DFT results

PuK2CsCl5 in Immm, #71
functional: HSE06
calculated smallest direct gap: 0.82 eV

K3Dy2YTe6 in C2/m, neutral Dy vacancy, Dy-rich
functional: r2SCAN+rVV10
ΔE_f without atomic relaxation: 7.69 eV

RuLa2NaO6 in P21/c, #14
functional: r2SCAN
oxygen 2p occupation number per atom: 4.8
oxygen 2p band centre (filled states only, valence band top at zero): -2.48 eV

GaInP2 in Pmm2, #25
functional: PBEsol
E_form: 0.13 eV/atom

Au5BiS4 in P-1, #2
functional: r2SCAN
E_above_hull: 98 meV atom⁻¹
cohesive energy E_c: 3.21 eV/atom
mass per unit volume: 9.31 g/cm³
heat of formation with spin-orbit effects included: -0.054 eV/atom

GaCa6Sb2 in P-62m, #189
functional: r2SCAN+rVV10
saturation magnetisation μ_0M_s: 0.042 T
spin polarization at E_F: 97 %

CuAg2NiO4 in P2/m, #10
functional: PBEsol+SOC
calculated band-gap energy: 0.00 eV

TiZrSbP in P-6m2, #187
functional: r2SCAN
density of states at the Fermi level: 0.30 per eV per atom